We ran r²SCAN+rVV10 with HSE06 band edges on Te_Mo in monoclinic In₂MoO₁₀Te₂ [P2₁/c, no. 14] (growth conditions most conducive to defect formation) (remark: further charges may be stable) and found that its defect formation energy ΔHD,q (q = +4, EF = EV) is -3.65 eV, its defect formation energy ΔHD,q (q = +3, EF = EV) is -2.05 eV, its defect formation energy ΔHD,q (q = +2, EF = EV) is -1.14 eV, its defect formation energy ΔHD,q (q = +1, EF = EV) is 0.44 eV, its defect formation energy ΔHD,q (q = 0, EF = EV) is 1.36 eV and its defect formation energy ΔHD,q (q = -1, EF = EV) is 4.24 eV.

When orthorhombic NiPd₂Te₂ (nickel palladium telluride) [Ibam, no. 72] is calculated with r2SCAN meta-GGA, the dω/dP of the highest-frequency phonon is 2.8 cm-1/GPa, the Grüneisen parameter γi of the highest-wavenumber mode is 1.00, the minimum Grüneisen coefficient of vibrational modes with wavenumbers of at least 50 cm-1 is -0.3 and the bulk modulus is 93 GPa.